Simulation summary

Cs2TlGaF6 in Fm-3m / PET-OMAD-S (machine-learned potential) / unit cell volume (Z = 4): 758.7 Å³ / volume per atom: 18.97 Å³
ordered Sn0.375Ge0.625 in R3m / GFN1-xTB (tight binding) / volume of the unit cell (hexagonal axes): 662.6 Å³ / number of atoms in the cell: 24 / volume per atom: 27.61 Å³